DFT results

InGa₂Sb₃ [#119] | PBEsol | conventional cell volume (12 atoms) 366.8 Å³
PbNb₂O₆ [#12] | r2SCAN | conventional cell volume 267.5 Å³ | number of formula units Z 2
La₂ZnO₂ [#139] | r2SCAN | unit cell volume 219.1 Å³ | number of formula units Z 2 | volume per atom 21.91 Å³
UCuSn [P63/mmc] | r2SCAN | unit-cell volume 136.4 Å³ | number of atoms in the cell 6
ZrPb [#63] | PET-OMat-S (machine-learned potential) | unit-cell volume (Z = 4) 200.5 Å³
chalcopyrite CuAlSe₂ | HSE06+D3 | unit-cell volume (16 atoms) 335.7 Å³
Ba₂SrCa [#99] | PET-OMat-S (machine-learned potential) | volume of the conventional unit cell 222.0 Å³ | number of formula units Z 1
ilmenite-type ZnSiO₃ [#148] | r2SCAN | cell volume V (hexagonal axes) 268.8 Å³ | number of atoms in the cell 30